Formula & Space group & Theory & Result \\
\hline
V$_{2}$OsO$_{6}$ & P2$_{1}$, monoclinic & r2SCAN & unit-cell volume (Z = 2) 180.5 Å³ \\
KF & Fm$\bar{3}$m, cubic & PBE & unit cell volume 159.2 Å³; number of atoms in the cell 8 \\